Calculated properties

According to PBEsol, GePdRu (P63/mmc) has a volume of the conventional unit cell (6 atoms) of 84.40 Å³.

At the MACE-MPA-0 (machine-learned potential) level, In5N2P2Sb (C2) shows a unit cell volume of 458.5 Å³, a number of formula units Z of 2 and a volume per atom of 22.92 Å³.

According to PBE, MgSe2Zn (Cmmm) has a unit-cell volume of 423.8 Å³ and a number of formula units Z of 4.

At the PBE level, CuMnO2 (P4/mmm) shows a unit cell volume (Z = 1) of 42.11 Å³ and a volume per atom of 10.53 Å³.

According to LDA, AlTaO4 (F-43m) has a cell volume of 557.6 Å³ and a number of formula units Z of 4.

According to r2SCAN, YIr3GaSi (Pmma) has a unit-cell volume of 198.7 Å³, a number of atoms in the cell of 12 and a volume per atom of 16.56 Å³.

According to r2SCAN+rVV10, Br2ISc2 (C2/m) has a unit cell volume of 599.4 Å³ and a number of atoms in the cell of 20.

According to PBEsol, CaHO2V (P4/mmm) (remark: not the ground state; doubtful) has a cell volume of 49.93 Å³, a number of atoms in the cell of 5 and a volume per atom of 9.987 Å³.

At the r2SCAN level, GeSiV (Fdd2) shows a unit cell volume (24 atoms) of 323.8 Å³ and a volume per atom of 13.49 Å³.

According to r2SCAN, Ge3LaRh (I4mm) has a volume of the unit cell (Z = 2) of 198.6 Å³.

According to r2SCAN, BaCu3O4 (Cmmm) has a unit cell volume (16 atoms) of 239.0 Å³.

At the r2SCAN+U level, GeMnO4Zn (Pnma) shows a volume of the unit cell (28 atoms) of 329.0 Å³.